DFT (r2SCAN) run on Pt3Co7 (space group C2/m) finished: calculated band gap with spin-orbit coupling = 0.00 eV
rVV10 run on InAlO2Cl2 (space group Pmm2) finished: formation energy = -1.95 eV per atom